Computed values

## NbSnS4 (space group P2/m), in the NbPtS4 lattice
PBEsol+DMFT results
Sommerfeld coefficient γ: 8.244 mJ/(mol K²)

## Y2MnIr4Ga3 (space group P-4m2)
r²SCAN results
formation energy relative to the convex hull: 26 meV atom⁻¹
energy of cohesion: 5.61 eV per atom
density of states at the Fermi level: 0.36 per eV per atom
bare Sommerfeld coefficient: 8.6 mJ/(mol K²)
ρ: 11.21 g/cc
heat of formation with spin-orbit effects included: -0.745 eV per atom

## UCu4Al8 (space group I4/mmm)
r²SCAN results
formation energy relative to the convex hull: 0.0 meV atom⁻¹
energy of cohesion: 4.11 eV per atom
density of states at the Fermi level: 0.26 per eV per atom
bare Sommerfeld coefficient: 7.9 mJ/(mol K²)
ρ: 6.00 g/cc
heat of formation with spin-orbit effects included: -0.281 eV per atom
lab value: density = 6 g/cm³ (CeMn4Al8 type, X-ray)

## NiMnP2O7 (space group C2)
r2SCAN+U results
vibrational entropy at 50 K: 11 J/(mol K)
vibrational entropy at 100 K: 44 J/(mol K)
vibrational entropy at 200 K: 118 J/(mol K)
vibrational entropy at 298 K: 183 J/(mol K)
vibrational entropy at 600 K: 330 J/(mol K)
vibrational entropy at 1000 K: 458 J/(mol K)

## TaRhAuZn (space group I-4m2)
PBEsol+DMFT results
Sommerfeld coefficient γ: 11.060 mJ/(mol K²)

## MgTaB4 (space group Immm)
r²SCAN results
formation energy relative to the convex hull: 37 meV atom⁻¹
energy of cohesion: 6.25 eV per atom
density of states at the Fermi level: 0.17 per eV per atom
bare Sommerfeld coefficient: 2.40 mJ/(mol K²)
ρ: 7.51 g/cc
heat of formation with spin-orbit effects included: -0.504 eV per atom

## MnZn5 (space group Cm)
r²SCAN results
formation energy relative to the convex hull: 33 meV atom⁻¹
energy of cohesion: 1.80 eV per atom
density of states at the Fermi level: 0.36 per eV per atom
bare Sommerfeld coefficient: 5.04 mJ/(mol K²)
ρ: 7.50 g/cc

## Y2RuZnC (space group P4/mmm)
PBEsol+DMFT results
Sommerfeld coefficient γ: 3.130 mJ/(mol K²)

## amorphous Se85Ge10Ga5
r2SCAN+rVV10 results
remark: a learned potential made the glass
vibrational entropy at 300 K: 5.12 k_B per atom
zero-point vibrational energy: 26.0 meV atom⁻¹

## Ta3W (space group P4/mmm)
r²SCAN results
isochoric molar heat capacity at 50 K: 36.4 J/(mol K)
isochoric molar heat capacity at 100 K: 74.0 J/(mol K)
isochoric molar heat capacity at 200 K: 92.0 J/(mol K)
isochoric molar heat capacity at 298 K: 96.4 J/(mol K)
isochoric molar heat capacity at 600 K: 98.8 J/(mol K)
isochoric molar heat capacity at 1000 K: 99.6 J/(mol K)

## LaCoGeN (space group P4/nmm)
r²SCAN results
formation energy relative to the convex hull: 0.0 meV atom⁻¹
energy of cohesion: 5.19 eV per atom
density of states at the Fermi level: 0.42 per eV per atom
bare Sommerfeld coefficient: 3.96 mJ/(mol K²)
ρ: 7.45 g/cc

## Fe2NiGa (space group P4/mmm)
r²SCAN results
formation energy relative to the convex hull: 38 meV atom⁻¹
energy of cohesion: 4.38 eV per atom
density of states at the Fermi level: 0.69 per eV per atom
bare Sommerfeld coefficient: 6.56 mJ/(mol K²)
ρ: 8.37 g/cc